Calculated properties

| Formula | Symmetry | Method | Largest shear thickness coupling k2 [%] | Largest clamped film e31f [C/m²] | Largest harvesting figure [GPa] |
|---|---|---|---|---|---|
| TlBiP2S6 | P2_1 | r2SCAN meta-GGA | 17.3 | 0.65 | 2.0 |
| AgHg2BS4 | Pmn21 | r2SCAN meta-GGA | 5.8 | 0.74 | 3.5 |
| Ba5Ru2O10 | C222_1 | r2SCAN and HSE06 | 0.1 | 0.11 | 0.07 |
| SnSe2 (tin diselenide) | I-42d | r2SCAN+rVV10 and r2SCAN | 0.8 | 0.19 | 0.33 |